First-principles data

According to r2SCAN, Nb6RhPd (Pm-3) has an energy above hull of 14 meV/atom, a cohesive energy of 6.26 eV/atom, a states at Fermi level of 0.82 per eV per atom, an unenhanced Sommerfeld coefficient of 15.44 mJ/(mol K²) and a density of 9.27 g/cm³.
At the r²SCAN+rVV10 level, Y6SiTe3S2 (C2/m) shows an energy above hull of 10 meV/atom, a cohesive energy of 5.48 eV/atom, a states at Fermi level of 0.37 per eV per atom, an unenhanced Sommerfeld coefficient of 10.4 mJ/(mol K²), a density of 5.46 g/cm³ and a formation energy with spin-orbit coupling of -1.765 eV/atom.
At the r²SCAN+rVV10 level, La12Co5Ni (C2/m) shows an energy above hull of 120 meV/atom, a cohesive energy of 4.43 eV/atom, a states at Fermi level of 0.96 per eV per atom, an unenhanced Sommerfeld coefficient of 40.7 mJ/(mol K²) and a density of 6.20 g/cm³.
According to r2SCAN, PtBe (Pm-3m) has an energy above hull of 0.0 meV/atom, a cohesive energy of 5.50 eV/atom, a states at Fermi level of 0.41 per eV per atom, an unenhanced Sommerfeld coefficient of 1.92 mJ/(mol K²), a density of 14.96 g/cm³ and a formation energy with spin-orbit coupling of -0.742 eV/atom.
According to r2SCAN, HfTi2Al5 (I4/mmm) has an energy above hull of 15 meV/atom, a cohesive energy of 4.68 eV/atom, a states at Fermi level of 0.53 per eV per atom, an unenhanced Sommerfeld coefficient of 9.92 mJ/(mol K²), a density of 5.17 g/cm³ and a formation energy with spin-orbit coupling of -0.464 eV/atom.
According to r2SCAN, NiAl5 (I4/mcm) has an energy above hull of 26 meV/atom, a cohesive energy of 4.02 eV/atom, a states at Fermi level of 0.23 per eV per atom, an unenhanced Sommerfeld coefficient of 3.24 mJ/(mol K²) and a density of 3.46 g/cm³.
According to r²SCAN+rVV10, LiTl2CuSe4 (I-4) has an energy above hull of 9 meV/atom, a cohesive energy of 3.15 eV/atom, a states at Fermi level of 0.003 per eV per atom, an unenhanced Sommerfeld coefficient of 0.056 mJ/(mol K²), a density of 6.36 g/cm³ and a formation energy with spin-orbit coupling of -0.491 eV/atom.
According to r2SCAN, NiB (I41/amd) has an energy above hull of 20 meV/atom, a cohesive energy of 5.65 eV/atom, a states at Fermi level of 0.62 per eV per atom, an unenhanced Sommerfeld coefficient of 2.92 mJ/(mol K²) and a density of 7.30 g/cm³. In the lab, NiB (CrB type, Cmcm) shows a density of 7.13 g/cm³.
At the r2SCAN level, Rb8Au5Cl (I-4) shows an energy above hull of 41 meV/atom, a cohesive energy of 2.26 eV/atom, a states at Fermi level of 0.70 per eV per atom, an unenhanced Sommerfeld coefficient of 23.1 mJ/(mol K²), a density of 5.21 g/cm³ and a formation energy with spin-orbit coupling of -0.481 eV/atom.
According to r2SCAN, MgIrPdGa (Pmmm) has an energy above hull of 0.0 meV/atom, a cohesive energy of 4.57 eV/atom, a states at Fermi level of 0.28 per eV per atom, an unenhanced Sommerfeld coefficient of 2.64 mJ/(mol K²), a density of 11.32 g/cm³ and a formation energy with spin-orbit coupling of -0.608 eV/atom.
At the r2SCAN level, RhIr5 (Cmmm) shows an energy above hull of 1 meV/atom, a cohesive energy of 6.86 eV/atom, a states at Fermi level of 0.89 per eV per atom, an unenhanced Sommerfeld coefficient of 12.54 mJ/(mol K²), a density of 20.86 g/cm³ and a formation energy with spin-orbit coupling of -0.022 eV/atom.
According to r²SCAN+U, sillenite-type Bi12VO20 has an energy above hull of 15 meV/atom, a states at Fermi level of 0.22 per eV per atom, an unenhanced Sommerfeld coefficient of 17.2 mJ/(mol K²), a density of 8.86 g/cm³ and a formation energy with spin-orbit coupling of -1.334 eV/atom.